{"compound": "orthorhombic C₈H₅KO₄", "space_group": "Pca2₁", "method": "r2SCAN+rVV10", "electron effective mass m* (in-plane) [m0]": 3.8, "electron DOS mass m_de [m0]": 8.8, "conduction band effective density of states N_c at room temperature [per cm³]": 6.6e+20, "CB1–CB2 separation [eV]": 0.00, "hole effective mass [m0]": 15, "hole mass m_h along the layers [m0]": 11}
{"compound": "monoclinic NiMnCl₄", "space_group": "P2/m", "method": "r2SCAN+U+rVV10", "electron effective mass m* (in-plane) [m0]": 3.6, "electron DOS mass m_de [m0]": 12, "conduction band effective density of states N_c at room temperature [per cm³]": 1e+21, "E(next same-spin CB) − E(lowest CB) [eV]": 0.03, "hole effective mass [m0]": 3.4, "hole mass m_h along the layers [m0]": 2.3}